Calculated properties

## Ca4LaSe5 (I4/mmm), (100) surface, 8.3 Å film
HISS results
work function φ: 2.28 eV

## C1 N3 Ti4(0001) surface (R-3m), a half-occupied layer of Ti termination above N and Ti
r2SCAN meta-GGA results
work function φ: 3.71 eV

## Fe2CoGa (F-43m), (210) surface
r2SCAN meta-GGA results
work function φ: 4.33 eV

## Al1 Au2(100) surface (Pnnm), 2 Au termination above Au, 2 Au and 2 Al
r2SCAN meta-GGA results
work function φ: 4.92 eV

## PrAsSe (P4/nmm), (101) surface, ending in Se over As
r2SCAN meta-GGA results
work function φ: 5.27 eV

## Ba3 Ca4(101) surface (I4/mmm), d_slab = 9.2 Å
BEEF-vdW results
work function φ: 2.73 eV

## Zr2Al3 (Fdd2), (100) surface
r2SCAN meta-GGA results
work function φ: 3.85 eV

## Co2 Pu1 Si2(101) surface (I4/mmm), Pu termination above Co
r2SCAN meta-GGA results
work function φ: 2.39 eV